## NiIr4Ga5 [P4/mmm]
r2SCAN results
permittivity at 633 nm (ε1): -0.48
permittivity at 633 nm (ε2): 15

## Ca₂Pd₅Zn₁₂ [R3̄m, No. 166]
r2SCAN results
permittivity at 633 nm (ε1): -17
permittivity at 633 nm (ε2): 14

## Sr2Pd4GeAs3 [P-4m2]
r2SCAN results
permittivity at 633 nm (ε1): -8.4
permittivity at 633 nm (ε2): 8.7

## Mg₂Zr₃TaN₆ [C2/m, No. 12]
r2SCAN results
permittivity at 633 nm (ε1): -5.1
permittivity at 633 nm (ε2): 5.1

## Y2Ru5ZnB2 [P4/mbm]
r2SCAN results
permittivity at 633 nm (ε1): -5.3
permittivity at 633 nm (ε2): 17

## Zr₃Mo₄ [I4/mmm, No. 139]
r2SCAN results
permittivity at 633 nm (ε1): 0.24
permittivity at 633 nm (ε2): 34

## Ti₄GaSiC₂ [P6̄m2, No. 187]
r2SCAN results
permittivity at 633 nm (ε1): 1.4
permittivity at 633 nm (ε2): 18

## Pd₆B [C2/c, No. 15]
r2SCAN results
permittivity at 633 nm (ε1): -8.0
permittivity at 633 nm (ε2): 18